formula; space group; functional; result
HfSn2PtS8; C2/m; HSE06; "volume of the conventional unit cell (Z = 2) 546.0 Å³; volume per atom 22.75 Å³"
Pb2CdUO6; P2_1/c; r2SCAN; cell volume V (20 atoms) 308.0 Å³
TiPd4; I4/m; r2SCAN; "cell volume 149.0 Å³; number of atoms in the cell 10; volume per atom 14.90 Å³"
Zn4SSe2Te; Cm; PET-OMAD-S (machine-learned potential); "volume of the unit cell 365.2 Å³; number of formula units Z 2; volume per atom 22.83 Å³"
LaMnSbO6; P312; PET-OMat-S (machine-learned potential); unit cell volume (Z = 1) 122.3 Å³
CsRbSnClI5; Imm2; PBE; "cell volume V 833.4 Å³; number of formula units Z 2"
ScMnFe2Co2; Imm2; r2SCAN; unit cell volume (Z = 2) 161.1 Å³
VTaRh6; P4/mmm; HSEsol; "unit-cell volume 107.6 Å³; number of atoms in the cell 8"
Na2Cu2TiTe4; C2/m; MACE-MPA-0 (machine-learned potential); "conventional cell volume 448.7 Å³; number of formula units Z 2"
Y2ScInN4; P4mm; r2SCAN; "unit-cell volume 107.7 Å³; number of formula units Z 1"
CaCo2P2; I4/mmm; optPBE-vdW; unit cell volume (Z = 2) 144.5 Å³
Pb2CdH6; I4/mmm; PET-OMAD-S (machine-learned potential); "cell volume V 220.4 Å³; number of formula units Z 2"
Cs2NiSbAs; Ama2; r2SCAN; "conventional cell volume (Z = 4) 705.0 Å³; volume per atom 35.25 Å³"
AuBiOS; Cmme; LDA; volume of the conventional unit cell (Z = 4) 281.1 Å³
LiCd2; Immm; r2SCAN; "cell volume 114.3 Å³; number of atoms in the cell 6"
Cs2PtF4BrCl; I4mm; r2SCAN; "unit cell volume 421.7 Å³; number of formula units Z 2"